Calculated properties

Zr2PtGe2 [C2/m]; DFT-PBEsol; formation energy: -0.95 eV per atom
Zr3Fe2Ir [P4/mmm]; DFT (r2SCAN); site moments (Fe): 1.74 μB; site moments (Ir): -0.14 μB
LaOsSi3 [I4mm], under biaxial strain of -1% in the (001) plane; PET-OMat-S (machine-learned potential); lowest optical phonon at the zone centre (negative if imaginary): 114.6 cm⁻¹
MgCd2Sn [P4/mmm]; DFT (r2SCAN) (remark: without LO-TO splitting); highest zone-center phonon: 182 cm⁻¹